DFT results

DFT-r2SCAN gives AuOF in R-3, rhombohedral (temp. 300 K) a third- to second-order force ratio F$_3$/F$_2$ in percent at classical thermal displacements of 15, a 100 × τ$_{4ph}$⁻¹/τ$_{total}$⁻¹ for heat-carrying modes of 29 and a tunnelling contribution as a percentage of thermal conductivity of 7.
DFT-r2SCAN predicts that Li$_3$IO$_4$ in Pmn2$_1$, orthorhombic has an a-axis hole mass m$_h$,a of 2.5 mₑ, a hole mass along the b-axis of 7.7 mₑ and a m*$_h$,∥c of 16 mₑ.
DFT-PBEsol predicts that WRhNi$_4$ in F-43m, cubic has a lowest zone-center optical phonon frequency (negative if imaginary) of 111.9 cm^-1, an electron-phonon coupling strength λ of 0.259 and a 300 K electron mean free path of 3.792 nm.
DFT-HSE06 gives Rb2MnF6 in P63mc a calculated energy gap of 5.78 eV.
r2SCAN+rVV10 gives Au(001) on MoC(10−11) (tungsten carbide structure) a work of separation of 2.97 J/m^2, a work of adhesion (capped at twice the metal surface energy) of 2.79 J/m^2, a contact angle of 0 ° and an interface distance d$_{int}$ of 2.12 Å.
DFT-PBEsol predicts that Pt$_2$RuNiSi$_4$ in Pm, monoclinic has an enthalpy of formation of -0.71 eV/atom.
r2SCAN with HSE06 band edges gives a Cd atom occupying an Ag lattice site (CdAg) in AgIr(SO$_4$)$_2$ in C2/m, monoclinic (remark: further charges may be stable) a (+/0) defect level above the top of the valence band of 2.19 eV and a (+/0) defect level below the bottom of the conduction band of 1.43 eV.
DFT-r2SCAN predicts that PbBi$_2$CdO$_6$ in R3, rhombohedral has an energy above the hull (EAH) of 23 meV atom⁻¹, a cohesion energy of 3.73 eV/atom, a ρ of 9.06 g/cm³ and an energy of formation including the spin-orbit interaction of -1.063 eV/atom.
DFT-r2SCAN predicts that YNbGe in I4/mmm, tetragonal (remark: metallic, and in good metals electrons carry most of the heat) has a ratio of bulk modulus to shear modulus of 2.14, a longitudinal sound velocity of 5.06 km/s, a transverse acoustic velocity of 2.72 km/s, a Debye sound velocity v$_D$ of 3.03 km/s, a Debye temperature T$_D$ of 327 K and a minimal lattice thermal conductivity (k$_{min}$) of 0.76 W/m·K.
DFT-HSE06 gives RbMgCuTe$_2$ in I-4m2, tetragonal (+1% uniaxial strain parallel to [110]) a unit-cell edge length a of 4.446 Å, a cell parameter along the c axis of 15.47 Å, a ρ of 4.653 g/cm³, an average distance from each atom to its closest neighbor of 2.977 Å, a shortest Mg–neighbor distance in the first coordination shell of 2.763 Å and a longest Mg–neighbour distance in the first coordination sphere of 3.168 Å.
r2SCAN+rVV10 predicts that a-Hf$_{12.8}$Ta$_{7.4}$Te$_{11.9}$O$_{67.9}$ (remark: a learned potential made the glass) has a glass-limit thermal conductivity at 300 K from Cahill's formula of 0.74 W/m·K, a Cahill–Pohl κ$_{min}$ in the high-temperature limit of 0.79 W/m·K, a longitudinal acoustic (LA) sound velocity v$_{LA}$ of 3.91 km/s and a transverse elastic wave velocity of 2.19 km/s.
DFT-HSE06 predicts that CrH2Cl6 in C2/c has a largest unsigned sphere-projected magnetic moment among chromium sites of 2.12 Bohr magnetons and a largest unsigned sphere-projected magnetic moment among chlorine sites of 0.11 Bohr magnetons.